Q: What does WC give for MnCoPd6 [P4/mmm]?
A: The magnetic moment per formula unit is 7.60 μB.

Task: estimate the r²SCAN result for ThBaNaF7 [P2_1/m].
Answer: magnetic moment per formula unit 0.00 μB

Task: estimate the r²SCAN result for BaH2SiP4O14 [P-1].
Answer: magnetic moment per formula unit 0.00 μB

Task: estimate the r²SCAN+rVV10 result for FeSn15Te16 [Fmm2].
Answer: magnetic moment per formula unit 0.00 μB

Q: What does r²SCAN give for SrNb4O6 [P4/mmm]?
A: The magnetic moment per formula unit is 0.00 μB.

Task: estimate the MS-B86bl result for HfTaTi2O8 [C2/m] (remark: another spin order may be lower).
Answer: magnetic moment per formula unit 1.00 μB

Task: estimate the GGA-PBEsol result for Ni2Co3Ru2 [Cm] (remark: another spin order may be lower).
Answer: magnetic moment per formula unit 3.73 μB

Q: What does r²SCAN give for VSc2N3 [Immm]?
A: The magnetic moment per formula unit is 0.00 μB.

Task: estimate the r²SCAN result for KSc3Se4 [R-3m].
Answer: magnetic moment per formula unit 0.00 μB

Q: What does r²SCAN+rVV10 give for NaSiSe2 [P-1]?
A: The magnetic moment per formula unit is 0.00 μB.

Q: What does r²SCAN give for RuCu2O3 [R-3m]?
A: The magnetic moment per formula unit is 2.00 μB.

Q: What does r²SCAN give for SrPb2NdGaTi3O12 [P21] (remark: 4f moments left out)?
A: The magnetic moment per formula unit is 0.00 μB.

Q: What does GGA-PBEsol give for RhCo [R-3m] (remark: another spin order may be lower)?
A: The magnetic moment per formula unit is 2.28 μB.

Task: estimate the HSEsol result for HfBr2Cl [Amm2].
Answer: magnetic moment per formula unit 0.00 μB

Q: What does r²SCAN+rVV10 give for SnGaZnSb3 [P2_1]?
A: The magnetic moment per formula unit is 0.00 μB.

Task: estimate the r²SCAN+rVV10 result for Bi2Pd3S2 [I2_13].
Answer: magnetic moment per formula unit 0.00 μB